Within DFT-r2SCAN, GaPSeS3 (P1) is found to have a heat capacity at 50 K and constant volume of 37.2 J/(mol K), a heat capacity at 100 K and constant volume of 73.2 J/(mol K), a heat capacity at 200 K and constant volume of 112.8 J/(mol K), a heat capacity at 298 K and constant volume of 129.6 J/(mol K), a heat capacity at 600 K and constant volume of 144.0 J/(mol K) and a heat capacity at 1000 K and constant volume of 147.6 J/(mol K).
sodium silicide (NaSi) (C2/c) was studied in DFT-r2SCAN, where its heat capacity at 50 K and constant volume equals 15.6 J/(mol K), its heat capacity at 100 K and constant volume equals 30.2 J/(mol K), its heat capacity at 200 K and constant volume equals 41.8 J/(mol K), its heat capacity at 298 K and constant volume equals 45.6 J/(mol K), its heat capacity at 600 K and constant volume equals 48.8 J/(mol K) and its heat capacity at 1000 K and constant volume equals 49.4 J/(mol K).
La2ScCrS6 (P21/c) was studied in DFT-r2SCAN, where its heat capacity at 50 K and constant volume equals 54 J/(mol K), its heat capacity at 100 K and constant volume equals 133 J/(mol K), its heat capacity at 200 K and constant volume equals 206 J/(mol K), its heat capacity at 298 K and constant volume equals 228 J/(mol K), its heat capacity at 600 K and constant volume equals 244 J/(mol K) and its heat capacity at 1000 K and constant volume equals 247 J/(mol K).
CrP4O12 (P-1) was studied in r²SCAN+U, where its heat capacity at 50 K and constant volume equals 36 J/(mol K), its heat capacity at 100 K and constant volume equals 94 J/(mol K), its heat capacity at 200 K and constant volume equals 194 J/(mol K), its heat capacity at 298 K and constant volume equals 260 J/(mol K), its heat capacity at 600 K and constant volume equals 357 J/(mol K) and its heat capacity at 1000 K and constant volume equals 396 J/(mol K).
Within DFT-r2SCAN, Ti2AlN (P63/mmc) is found to have a heat capacity at 50 K and constant volume of 4.8 J/(mol K), a heat capacity at 100 K and constant volume of 27.2 J/(mol K), a heat capacity at 200 K and constant volume of 62.4 J/(mol K), a heat capacity at 298 K and constant volume of 78.4 J/(mol K), a heat capacity at 600 K and constant volume of 93.6 J/(mol K) and a heat capacity at 1000 K and constant volume of 97.6 J/(mol K).
Hf3GaC2 (P63/mmc) was studied in DFT-r2SCAN, where its heat capacity at 50 K and constant volume equals 32.4 J/(mol K), its heat capacity at 100 K and constant volume equals 70.8 J/(mol K), its heat capacity at 200 K and constant volume equals 104.4 J/(mol K), its heat capacity at 298 K and constant volume equals 122.4 J/(mol K), its heat capacity at 600 K and constant volume equals 141.0 J/(mol K) and its heat capacity at 1000 K and constant volume equals 146.4 J/(mol K).
TlSrF5 (C2/c) was studied in DFT-r2SCAN, where its heat capacity at 50 K and constant volume equals 34.3 J/(mol K), its heat capacity at 100 K and constant volume equals 84.7 J/(mol K), its heat capacity at 200 K and constant volume equals 137.2 J/(mol K), its heat capacity at 298 K and constant volume equals 155.4 J/(mol K), its heat capacity at 600 K and constant volume equals 169.4 J/(mol K) and its heat capacity at 1000 K and constant volume equals 172.9 J/(mol K).
Within DFT-r2SCAN, V2Co2GaSb (I-42d) is found to have a heat capacity at 50 K and constant volume of 22.2 J/(mol K), a heat capacity at 100 K and constant volume of 71.4 J/(mol K), a heat capacity at 200 K and constant volume of 120.6 J/(mol K), a heat capacity at 298 K and constant volume of 135.0 J/(mol K), a heat capacity at 600 K and constant volume of 145.8 J/(mol K) and a heat capacity at 1000 K and constant volume of 148.2 J/(mol K).
Within r²SCAN+U, Y2FeAlO6 (P21/c) is found to have a heat capacity at 50 K and constant volume of 18 J/(mol K), a heat capacity at 100 K and constant volume of 64 J/(mol K), a heat capacity at 200 K and constant volume of 145 J/(mol K), a heat capacity at 298 K and constant volume of 189 J/(mol K), a heat capacity at 600 K and constant volume of 231 J/(mol K) and a heat capacity at 1000 K and constant volume of 243 J/(mol K).
Within DFT-r2SCAN, MgZn3S4 (P-43m) is found to have a heat capacity at 50 K and constant volume of 43.2 J/(mol K), a heat capacity at 100 K and constant volume of 97.6 J/(mol K), a heat capacity at 200 K and constant volume of 157.6 J/(mol K), a heat capacity at 298 K and constant volume of 178.4 J/(mol K), a heat capacity at 600 K and constant volume of 193.6 J/(mol K) and a heat capacity at 1000 K and constant volume of 197.6 J/(mol K).
TiMnPtAl (F-43m) was studied in DFT-r2SCAN, where its heat capacity at 50 K and constant volume equals 13.2 J/(mol K), its heat capacity at 100 K and constant volume equals 43.6 J/(mol K), its heat capacity at 200 K and constant volume equals 77.6 J/(mol K), its heat capacity at 298 K and constant volume equals 88.4 J/(mol K), its heat capacity at 600 K and constant volume equals 96.8 J/(mol K) and its heat capacity at 1000 K and constant volume equals 98.8 J/(mol K).
Within r²SCAN+U, CaMn3O(PO4)3 (P21/m) is found to have a heat capacity at 50 K and constant volume of 46 J/(mol K), a heat capacity at 100 K and constant volume of 132 J/(mol K), a heat capacity at 200 K and constant volume of 258 J/(mol K), a heat capacity at 298 K and constant volume of 332 J/(mol K), a heat capacity at 600 K and constant volume of 436 J/(mol K) and a heat capacity at 1000 K and constant volume of 472 J/(mol K).